{"compound": "Rb3Mn2Cl2F5", "space_group": "I4/mmm, No. 139", "method": "r2SCAN+U", "max. atomic-sphere spin moment ms [Bohr magnetons]": 4.21}